Calculated properties

Formula & Space group & System & Functional & Fröhlich scattering fraction for electrons in the impurity-free crystal at 600 K [%] & Fröhlich scattering rate for electrons in the pristine material at 600 K [per ps] & Electrical conductivity at an electron concentration of 10¹⁹ cm⁻³ and 600 K (AMSET) [S/cm] & Thermoelectric power from AMSET for 10¹⁹ electrons/cm³ at 600 K [μV/K] \\
\hline
ordered GeTe0.8Se0.2 & R3m & temperature: 600, bands: hse06, carriers: electrons, doping: 19 & AMSET without the carriers' screening of phonons (r2SCAN's bands fitted to HSE06's, with spin-orbit coupling) & 73 & 31.5 & 309 & -314 \\